Calculated properties

Within DFT (r2SCAN), RhPd₃Ge₄ [No. 6] is found to have an average partial charge on rhodium by Bader partitioning of -0.44 e, an average partial charge on palladium by Bader partitioning of -0.36 e and an average partial charge on germanium by Bader partitioning of 0.38 e.
Within GFN1-xTB (tight binding), SiGe [P-6m2] is found to have a mean atomic volume of 23.2 Å3/atom.
Ca₂Fe₉Al₈ [No. 166] was studied in DFT (r2SCAN), where its mean atomic volume equals 14.8 Å3/atom.
Within DFT (r2SCAN), RbIn(PO₄)(OH) [No. 96] is found to have a hole effective mass mh* in the (001) plane of 25 mₑ and an effective hole mass along the crystallographic c axis of 27 mₑ.
Cs3In2P3 [P21/m] was studied in r2SCAN+rVV10, where its energy above the ground-state hull equals 0.0 meV per atom, its cohesive energy (E_coh) equals 2.84 eV atom⁻¹ and its ρ equals 4.54 g/cm^3.
Within DFT (r2SCAN), Na₂EuIO₆ [No. 14] is found to have a magnetization M of 0.60 Bohr magnetons per atom.
Within hybrid DFT (HSE06), C on N's site next to a vacancy of Al in wurtzite AlN [P63mc] (remark: C_N–v_Al(+2) can rearrange into a lower defect; C_N–v_Al(+2) may not be converged; C_N–v_Al can rearrange into a lower defect) is found to have a magnetic moment (q = +2) of 0 μ_B.
Within DFT (r2SCAN), D0a Cu₃Al is found to have a per cent change in a-axis length for a unit-cell volume change of 1 per cent of 0.32, a relative change in lattice constant b (%) for a volume expansion of 1% of 0.33 and a relative change in cell parameter c (%) for a relative volume change of 1% of 0.35.
YMgAl [No. 189] was studied in HSE06 with spin–orbit coupling, where its intrinsic a-axis thermopower at 300 K equals -3 uV/K, its intrinsic a-axis thermopower at 600 K equals -8 uV/K, its intrinsic a-axis thermopower at 900 K equals -14 uV/K, its c-axis Seebeck coefficient αc (undoped, T = 300 K) equals -16 uV/K, its c-axis Seebeck coefficient αc (undoped, T = 600 K) equals -26 uV/K and its c-axis Seebeck coefficient αc (undoped, T = 900 K) equals -28 uV/K.
Within DFT (r2SCAN), Pd₂Pt₃Ag [No. 123] is found to have an average QTAIM atomic volume of Pd of 13.9 Å³, an average QTAIM atomic volume of Pt of 16.8 Å³ and an average QTAIM atomic volume of Ag of 14.6 Å³.
Within DFT (r2SCAN), Ba₂LaRh [No. 129] is found to have a μ_0M_s of 0.005 T and a spin polarization at the Fermi level of -30 %.
C₂H₆SeSCl₂ [No. 4] was studied in r2SCAN+rVV10 shifted to the HSE06 gap, where its long-wavelength refractive index equals 1.96, its high-frequency relative permittivity equals 3.85, its refractive index at 589 nm equals 2.04, its long-wavelength Δn equals 0.336, its birefringence (λ = 589 nm) equals 0.391 and its Abbe no. equals 17.
D022 NbNi₃ (+0.75% (001) biaxial strain) was studied in DFT-PBEsol, where its calculated bandgap energy equals 0.00 eV.
Within r2SCAN with HSE06 band edges, P on S's site in SrS2 [I4/mcm] (in the growth that favours it most) (remark: further charges may be stable) is found to have an E_form (EF at midgap) of 3.05 eV.
Ba5SrAg6 [Cmmm] was studied in DFT (r2SCAN), where its shear modulus G equals 12.4 GPa, its E-modulus equals 32.2 GPa, its negative ratio of transverse to axial strain equals 0.30, its ρ equals 5.92 g/cm^3, its bulk modulus equals 26.3 GPa and its universal anisotropy index A^U equals 0.01.
Within r2SCAN+U+rVV10, MnNH·NH3 [P21/c] is found to have an enthalpy of formation of -0.35 eV atom⁻¹.
I-42d CuAlTe2(110) on F-43m InP(110) was studied in r2SCAN+rVV10 with dielectric-dependent hybrid r2SCAN band edges, where its valence band offset of CuAlTe₂ with respect to InP equals 0.49 eV.
Pr₂Pd₂In [No. 127] was studied in DFT (r2SCAN), where its smallest palladium–palladium separation d_min equals 2.81 Å, its distance between the nearest praseodymium and palladium atoms equals 2.94 Å and its distance between the nearest palladium and indium atoms equals 3.10 Å.
TlSnAsF₆ [No. 143] was studied in hybrid DFT (HSE06), where its calculated Eg (direct) equals 4.39 eV, its calculated band gap with SOC equals 4.10 eV and its calculated direct band gap with SOC equals 4.15 eV.
Within hybrid DFT (HSE06), Ti5CO2N2 [R-3m] is found to have a calculated bandgap energy of 0.00 eV.
Within r2SCAN+rVV10, Ba₃GeO [No. 57] is found to have an elongation of the equilibrium crystal habit of 1.01, a flatness of the equilibrium crystal habit of 1.03, a Wulff-averaged surface energy of 0.63 J/m², an energy of formation for a particle 5 nanometres in size of -1.406 eV atom⁻¹ and a Wulff shape sphericity Ψ of 0.92.
Within DFT (r2SCAN), rhombohedral molybdenum diboride (absolute temperature 300 K) is found to have a median phonon MFP for thermal transport of 290 nm, a median speed of heat-carrying phonons of 5.1 km/s and a median relaxation time of heat-carrying phonons of 55 ps.
Within r2SCAN+rVV10, a-Hf₀.₉₃Zr₀.₀₇Ox (remark: a learned potential made the glass; this method failed its lab check; its conductivities tend to be low) is found to have a kAF (T = 300 K) of 0.875 W/(m·K) and a thermal diffusivity at 300 K of 0.341 mm²/s.
A Cu_{V} center in sulvanite-type copper vanadium selenide (at the allowed chemical potentials that minimize its formation energy) was studied in r2SCAN with HSE06 band edges, where its defect formation energy of the -3 charge state for EF at the valence band edge equals 5.07 eV and its defect formation energy of the -4 charge state for EF at the valence band edge equals 7.26 eV.